Computed values

MnSnSb2O8 (Cmmm)
functional: r2SCAN+U
distance to the convex hull: 26 meV/atom
D(EF): 0.04 per eV per atom
unenhanced Sommerfeld coefficient γ: 1.1 mJ/(mol K²)
mass density: 6.34 g cm⁻³
formation energy per atom including spin-orbit coupling: -1.800 eV atom⁻¹